First-principles data

* L12 Ni₃Pt: PET-OMat-S (machine-learned potential) unit cell volume (Z = 1) 48.44 Å³